Simulation summary

Compound  Symmetry  Functional  Result
rocksalt titanium(IV) carbide  -  GGA-PBEsol  unit cell volume (8 atoms) 79.38 Å³; volume per atom 9.923 Å³
orthorhombic Sn2Ba3O7  Cmmm  rigid-ion Morse (force field)  cell volume V (Z = 2) 360.3 Å³
CuAl5  P-3m1  r²SCAN  unit cell volume (6 atoms) 90.67 Å³
1T-tantalum(IV) telluride  P-3m1  r2SCAN+D3(BJ)  unit cell volume (Z = 1) 81.57 Å³
monoclinic Mg2Sr3As4  C2/m  PET-OMat-S (machine-learned potential)  unit-cell volume 485.6 Å³; number of formula units Z 2
monoclinic IrRhBa2N2  C2/m  r2SCAN+rVV10  volume of the unit cell 803.2 Å³; number of formula units Z 6
monoclinic Tl2MgSiTe2Se2  C2  r²SCAN  unit cell volume (Z = 2) 482.3 Å³
Au6In2Sn  C2/m  vdW-DF3-opt1  volume of the unit cell 349.2 Å³; number of atoms in the cell 18